## GaKSi₂S₆ in P1, No. 1
DFT-r2SCAN results
depth of the hole polaron level: 1.21 eV
EST (hole): 0.40 eV